Calculated properties

Compound  Symmetry  Functional  Remark  Result
Mg3Zr4  I4/mmm  r2SCAN  -  E above hull 4 meV per atom; atomization energy per atom 4.00 eV per atom; total DOS at the Fermi energy 0.66 per eV per atom; bare Sommerfeld coefficient 10.85 mJ/(mol K²); crystal density 4.49 g cm⁻³
MgZn3Al  P21/m  r2SCAN  -  E above hull 68 meV per atom; atomization energy per atom 1.98 eV per atom; total DOS at the Fermi energy 0.26 per eV per atom; bare Sommerfeld coefficient 3.00 mJ/(mol K²); crystal density 5.05 g cm⁻³
Cu2BeGeSe4  I-42m  r2SCAN  -  E above hull 36 meV per atom; atomization energy per atom 3.63 eV per atom; total DOS at the Fermi energy 0.017 per eV per atom; bare Sommerfeld coefficient 0.32 mJ/(mol K²); crystal density 5.36 g cm⁻³
Ti10Ge7  P-31m  r2SCAN  -  E above hull 5 meV per atom; atomization energy per atom 5.09 eV per atom; total DOS at the Fermi energy 0.52 per eV per atom; bare Sommerfeld coefficient 20.6 mJ/(mol K²); crystal density 6.05 g cm⁻³
Ba8MgAu2  C2/m  r2SCAN  -  E above hull 66 meV per atom; atomization energy per atom 2.52 eV per atom; total DOS at the Fermi energy 1.02 per eV per atom; bare Sommerfeld coefficient 26.4 mJ/(mol K²); crystal density 4.89 g cm⁻³; ΔH_f (incl. SOC) -0.267 eV per atom
Ni4Pd3Pt2  C2/m  r2SCAN  -  E above hull 31 meV per atom; atomization energy per atom 4.74 eV per atom; total DOS at the Fermi energy 0.83 per eV per atom; bare Sommerfeld coefficient 17.55 mJ/(mol K²); crystal density 13.07 g cm⁻³; ΔH_f (incl. SOC) -0.037 eV per atom
MnCu8  I4/mmm  r2SCAN  -  E above hull 20 meV per atom; atomization energy per atom 3.82 eV per atom; total DOS at the Fermi energy 0.36 per eV per atom; bare Sommerfeld coefficient 7.74 mJ/(mol K²); crystal density 8.78 g cm⁻³
Pt4GaSn  P4/mmm  r2SCAN  -  E above hull 56 meV per atom; atomization energy per atom 5.27 eV per atom; total DOS at the Fermi energy 0.32 per eV per atom; bare Sommerfeld coefficient 4.50 mJ/(mol K²); crystal density 14.94 g cm⁻³; ΔH_f (incl. SOC) -0.419 eV per atom
Ho2Au2In  P4/mbm  r2SCAN  4f levels left out  E above hull 0.0 meV per atom; total DOS at the Fermi energy 0.58 per eV per atom; bare Sommerfeld coefficient 6.90 mJ/(mol K²); crystal density 12.18 g cm⁻³; ΔH_f (incl. SOC) -0.940 eV per atom
Y2SnSe  R-3m  r2SCAN+rVV10  -  E above hull 35 meV per atom; atomization energy per atom 5.18 eV per atom; total DOS at the Fermi energy 0.24 per eV per atom; bare Sommerfeld coefficient 2.28 mJ/(mol K²); crystal density 5.78 g cm⁻³; ΔH_f (incl. SOC) -1.473 eV per atom
Nb3V3Sb2  R32  r2SCAN  -  E above hull 45 meV per atom; atomization energy per atom 5.08 eV per atom; total DOS at the Fermi energy 0.42 per eV per atom; bare Sommerfeld coefficient 7.92 mJ/(mol K²); crystal density 8.40 g cm⁻³; ΔH_f (incl. SOC) -0.275 eV per atom
Mg3Zn2  P42/mnm  r2SCAN  -  E above hull 3 meV per atom; atomization energy per atom 1.71 eV per atom; total DOS at the Fermi energy 0.34 per eV per atom; bare Sommerfeld coefficient 3.95 mJ/(mol K²); crystal density 3.62 g cm⁻³
Ni5SnSb  P4/mmm  r2SCAN  -  E above hull 61 meV per atom; atomization energy per atom 4.24 eV per atom; total DOS at the Fermi energy 0.50 per eV per atom; bare Sommerfeld coefficient 8.19 mJ/(mol K²); crystal density 9.12 g cm⁻³; ΔH_f (incl. SOC) -0.087 eV per atom
Sc20Si12C  P2/m  r2SCAN  -  E above hull 2 meV per atom; atomization energy per atom 5.19 eV per atom; total DOS at the Fermi energy 0.54 per eV per atom; bare Sommerfeld coefficient 41.6 mJ/(mol K²); crystal density 3.28 g cm⁻³
RhCu4Zn5  P4/mmm  r2SCAN  -  E above hull 25 meV per atom; atomization energy per atom 3.02 eV per atom; total DOS at the Fermi energy 0.26 per eV per atom; bare Sommerfeld coefficient 6.1 mJ/(mol K²); crystal density 8.99 g cm⁻³
Ti10Sn3Bi3  P-62m  r2SCAN  -  E above hull 53 meV per atom; atomization energy per atom 4.24 eV per atom; total DOS at the Fermi energy 0.59 per eV per atom; bare Sommerfeld coefficient 22.2 mJ/(mol K²); crystal density 7.72 g cm⁻³; ΔH_f (incl. SOC) -0.254 eV per atom
AgCrI4  C2/m  r2SCAN+U+rVV10  -  E above hull 43 meV per atom; total DOS at the Fermi energy 0.14 per eV per atom; bare Sommerfeld coefficient 2.04 mJ/(mol K²); crystal density 5.70 g cm⁻³; ΔH_f (incl. SOC) -0.412 eV per atom
La2Rh3Ir2B4  Fmmm  r2SCAN  -  E above hull 31 meV per atom; atomization energy per atom 6.51 eV per atom; total DOS at the Fermi energy 0.29 per eV per atom; bare Sommerfeld coefficient 7.5 mJ/(mol K²); crystal density 10.67 g cm⁻³; ΔH_f (incl. SOC) -0.761 eV per atom
MoRh2Ir  Amm2  r2SCAN  -  E above hull 0.0 meV per atom; atomization energy per atom 6.21 eV per atom; total DOS at the Fermi energy 0.73 per eV per atom; bare Sommerfeld coefficient 6.92 mJ/(mol K²); crystal density 14.52 g cm⁻³; ΔH_f (incl. SOC) -0.304 eV per atom
NiRu2B2  P4/mbm  r2SCAN  -  E above hull 81 meV per atom; atomization energy per atom 6.15 eV per atom; total DOS at the Fermi energy 0.61 per eV per atom; bare Sommerfeld coefficient 7.20 mJ/(mol K²); crystal density 9.74 g cm⁻³
CoIr2Ge4  C2/m  r2SCAN  -  E above hull 61 meV per atom; atomization energy per atom 5.12 eV per atom; total DOS at the Fermi energy 0.46 per eV per atom; bare Sommerfeld coefficient 7.49 mJ/(mol K²); crystal density 10.68 g cm⁻³; ΔH_f (incl. SOC) -0.186 eV per atom
FeThI  P-3m1  r2SCAN+rVV10  -  E above hull 0.0 meV per atom; atomization energy per atom 4.88 eV per atom; total DOS at the Fermi energy 0.42 per eV per atom; bare Sommerfeld coefficient 2.97 mJ/(mol K²); crystal density 7.91 g cm⁻³; ΔH_f (incl. SOC) -0.643 eV per atom
CaNiGe  P21/c  r2SCAN  -  E above hull 0.0 meV per atom; atomization energy per atom 4.12 eV per atom; total DOS at the Fermi energy 0.29 per eV per atom; bare Sommerfeld coefficient 2.07 mJ/(mol K²); crystal density 4.94 g cm⁻³
TaAl14  P42/mnm  r2SCAN  -  E above hull 106 meV per atom; atomization energy per atom 3.88 eV per atom; total DOS at the Fermi energy 0.36 per eV per atom; bare Sommerfeld coefficient 12.9 mJ/(mol K²); crystal density 3.79 g cm⁻³; ΔH_f (incl. SOC) 0.008 eV per atom
Rh2CuSb  I4/mmm  r2SCAN  -  E above hull 0.0 meV per atom; atomization energy per atom 4.65 eV per atom; total DOS at the Fermi energy 0.32 per eV per atom; bare Sommerfeld coefficient 3.04 mJ/(mol K²); crystal density 11.12 g cm⁻³; ΔH_f (incl. SOC) -0.310 eV per atom
Zr6Co2N  P21/c  r2SCAN  -  E above hull 39 meV per atom; atomization energy per atom 5.94 eV per atom; total DOS at the Fermi energy 0.75 per eV per atom; bare Sommerfeld coefficient 15.84 mJ/(mol K²); crystal density 6.94 g cm⁻³
Mn4GaC2P  P-6m2  r2SCAN  -  E above hull 111 meV per atom; atomization energy per atom 4.48 eV per atom; total DOS at the Fermi energy 0.16 per eV per atom; bare Sommerfeld coefficient 2.96 mJ/(mol K²); crystal density 6.50 g cm⁻³
Sr6Ag2S  P21/c  r2SCAN  -  E above hull 59 meV per atom; atomization energy per atom 2.78 eV per atom; total DOS at the Fermi energy 0.72 per eV per atom; bare Sommerfeld coefficient 15.30 mJ/(mol K²); crystal density 3.66 g cm⁻³
Sr2Rh5InSi2  P4/mbm  r2SCAN  -  E above hull 45 meV per atom; atomization energy per atom 4.96 eV per atom; total DOS at the Fermi energy 0.31 per eV per atom; bare Sommerfeld coefficient 7.3 mJ/(mol K²); crystal density 8.14 g cm⁻³
Co12In4C3  P4/mmm  r2SCAN  -  E above hull 129 meV per atom; atomization energy per atom 4.57 eV per atom; total DOS at the Fermi energy 0.43 per eV per atom; bare Sommerfeld coefficient 19.2 mJ/(mol K²); crystal density 9.05 g cm⁻³
MnAgAu2  Fm-3m  r2SCAN  -  E above hull 58 meV per atom; atomization energy per atom 3.41 eV per atom; total DOS at the Fermi energy 0.30 per eV per atom; bare Sommerfeld coefficient 2.80 mJ/(mol K²); crystal density 13.54 g cm⁻³; ΔH_f (incl. SOC) -0.175 eV per atom
Pd6ZnBi  P4/mmm  r2SCAN  -  E above hull 19 meV per atom; atomization energy per atom 3.84 eV per atom; total DOS at the Fermi energy 0.73 per eV per atom; bare Sommerfeld coefficient 13.84 mJ/(mol K²); crystal density 11.95 g cm⁻³; ΔH_f (incl. SOC) -0.265 eV per atom